Simulation summary

* GeF2 in P212121: r2SCAN+rVV10 volumetric mass density 4.02 g/cc, formation energy with respect to competing phases 21 meV atom⁻¹, E_coh per atom 4.15 eV atom⁻¹; vs observed: density = 3.64 g/cm³ (orthorhombic, 298 K), cohesive energy = 4.19 eV per atom (heats of formation)
* tetragonal Tl₂MgSe₂ in P-4m2: r2SCAN+rVV10 volumetric mass density 7.02 g/cc, formation energy with respect to competing phases 77 meV atom⁻¹, E_coh per atom 3.15 eV atom⁻¹
* RuIrAgMo in P3m1: GGA-PBEsol volumetric mass density 13.98 g/cc, average nearest-neighbor distance ⟨dNN⟩ 2.665 Å, a-axis lattice constant 2.738 Å, c 9.094 Å, average of the 12 shortest interatomic distances from the Mo site 2.756 Å
* Mn3PtBe in I4mm: r²SCAN volumetric mass density 9.16 g/cc, E_coh per atom 4.12 eV atom⁻¹, N(EF) 0.38 per eV per atom
* tetragonal La₄Ge₄Br in I-4m2: r2SCAN+rVV10 volumetric mass density 6.13 g/cc, formation energy with respect to competing phases 56 meV atom⁻¹, E_coh per atom 4.96 eV atom⁻¹, N(EF) 0.43 per eV per atom
* monoclinic Ca₂YbRuO₆ in P2₁/c: r²SCAN volumetric mass density 6.00 g/cc, formation energy with respect to competing phases -4 meV atom⁻¹, E_coh per atom 5.59 eV atom⁻¹
* hexagonal ScPd₂Al in P6₃/mmc: r²SCAN volumetric mass density 6.96 g/cc, formation energy with respect to competing phases 41 meV atom⁻¹, E_coh per atom 4.88 eV atom⁻¹, N(EF) 0.68 per eV per atom
* tetragonal Tl₄TeO₅ in I4/m: r2SCAN+rVV10 volumetric mass density 9.52 g/cc, E_coh per atom 3.60 eV atom⁻¹